r2SCAN+rVV10 predicts that a Fm3̄m SrF₂ (110)/Fm3̄m Pd (110) stack (remark: an idealized interface; this method failed its lab check) has an inverse interfacial capacitance density in the static limit of 0.7 m²/F and an excess equivalent oxide thickness Δteq with ions relaxed in the field of 0.2 Å.